zinc orthogermanate (Zn₂GeO₄) (space group No. 148), interstitial H atom by the study of a defect (r²SCAN, against HSE06's band edges) → formation energy of the defect with the Fermi level at mid-gap, under growth conditions that favour it -0.18 eV
MgGa2GeN4 (space group Pmn21), Mg on Ga's site by the study of a defect (r²SCAN, against HSE06's band edges, with one trapped carrier's self-interaction removed) → formation energy of the defect with the Fermi level at mid-gap, under growth conditions that favour it 0.78 eV
rankinite (tricalcium disilicate), Cu substituting for Ca by the study of a defect (r²SCAN, against HSE06's band edges) → formation energy of the defect with the Fermi level at mid-gap, under growth conditions that favour it 0.79 eV
HfZrO4 (space group P-4m2), Sb on Hf's site by the study of a defect (r²SCAN, against HSE06's band edges) → formation energy of the defect with the Fermi level at mid-gap, under growth conditions that favour it 0.53 eV